{"formula": "glassy Se-Sb-Sn (33 at.% Sb and 15 at.% Sn, balance Se)", "xc": "r2SCAN+rVV10", "remark": "a learned potential made the glass", "vibrational entropy (300 K) [k_B per atom]": 5.53, "zero point energy EZP [meV per atom]": 20.5}
{"formula": "glassy Al-La-O (cation ratio Al:La = 65:35)", "xc": "r2SCAN+rVV10", "remark": "a learned potential made the glass", "vibrational entropy (300 K) [k_B per atom]": 2.16, "zero point energy EZP [meV per atom]": 76.7}
{"formula": "glassy SiAlCaON (25 at.% Si, 10.9 at.% Al, 4.4 at.% Ca, 37.6 at.% O and 22.1 at.% N)", "xc": "r2SCAN+rVV10", "remark": "a learned potential made the glass", "vibrational entropy (300 K) [k_B per atom]": 1.56, "zero point energy EZP [meV per atom]": 99.7}
{"formula": "glassy aluminum titanium oxide (Ti/(Al+Ti) = 0.39)", "xc": "r2SCAN+rVV10", "remark": "a learned potential made the glass", "vibrational entropy (300 K) [k_B per atom]": 1.73, "zero point energy EZP [meV per atom]": 84.5}
{"formula": "glassy As-Se-Ge (37 at.% Se and 24 at.% Ge, balance As)", "xc": "r2SCAN+rVV10", "remark": "a learned potential made the glass", "vibrational entropy (300 K) [k_B per atom]": 4.67, "zero point energy EZP [meV per atom]": 28.3}
{"formula": "glassy zirconium titanium bismuth oxide (Ti/(Zr+Ti+Bi) = 0.22, Bi/(Zr+Ti+Bi) = 0.13)", "xc": "r2SCAN+rVV10", "remark": "a learned potential made the glass", "vibrational entropy (300 K) [k_B per atom]": 2.35, "zero point energy EZP [meV per atom]": 67.3}
{"formula": "melt-quenched amorphous Co-Hf-Ta (16 at.% Hf and 5 at.% Ta, balance Co)", "xc": "DFT (r2SCAN)", "remark": "a learned potential made the glass", "vibrational entropy (300 K) [k_B per atom]": 3.99, "zero point energy EZP [meV per atom]": 32.1}
{"formula": "glassy B-Al-O (cation ratio B:Al = 60:40)", "xc": "r2SCAN+rVV10", "remark": "a learned potential made the glass", "vibrational entropy (300 K) [k_B per atom]": 1.56, "zero point energy EZP [meV per atom]": 115}
{"formula": "glassy hafnium titanium tantalum zirconium oxide (Ti/(Hf+Ti+Ta+Zr) = 0.22, Ta/(Hf+Ti+Ta+Zr) = 0.13, Zr/(Hf+Ti+Ta+Zr) = 0.11)", "xc": "r2SCAN+rVV10", "remark": "a learned potential made the glass", "vibrational entropy (300 K) [k_B per atom]": 2.31, "zero point energy EZP [meV per atom]": 70.4}
{"formula": "glassy aluminum titanium oxide (Ti/(Al+Ti) = 0.46)", "xc": "r2SCAN+rVV10", "remark": "a learned potential made the glass", "vibrational entropy (300 K) [k_B per atom]": 1.78, "zero point energy EZP [meV per atom]": 83.4}
{"formula": "glassy aluminum lanthanum strontium oxide (Al0.78La0.12Sr0.1O1.45)", "xc": "r2SCAN+rVV10", "remark": "a learned potential made the glass", "vibrational entropy (300 K) [k_B per atom]": 1.96, "zero point energy EZP [meV per atom]": 82.5}
{"formula": "amorphous Zr74Ir26", "xc": "DFT (r2SCAN)", "remark": "a learned potential made the glass", "vibrational entropy (300 K) [k_B per atom]": 4.86, "zero point energy EZP [meV per atom]": 23.8}
{"formula": "glassy aluminum silicon boron oxide (Si/(Al+Si+B) = 0.26, B/(Al+Si+B) = 0.19)", "xc": "r2SCAN+rVV10", "remark": "a learned potential made the glass", "vibrational entropy (300 K) [k_B per atom]": 1.60, "zero point energy EZP [meV per atom]": 102}
{"formula": "amorphous La58Hf42 oxide", "xc": "r2SCAN+rVV10", "remark": "a learned potential made the glass", "vibrational entropy (300 K) [k_B per atom]": 2.90, "zero point energy EZP [meV per atom]": 56.3}
{"formula": "glassy zinc germanium tungsten oxide (Ge/(Zn+Ge+W) = 0.3, W/(Zn+Ge+W) = 0.19)", "xc": "r2SCAN+rVV10", "remark": "a learned potential made the glass", "vibrational entropy (300 K) [k_B per atom]": 2.60, "zero point energy EZP [meV per atom]": 69.9}
{"formula": "amorphous Si68H20N12 at 2.154 g/cm³", "xc": "r2SCAN+rVV10", "remark": "a learned potential made the glass", "vibrational entropy (300 K) [k_B per atom]": 1.90, "zero point energy EZP [meV per atom]": 101}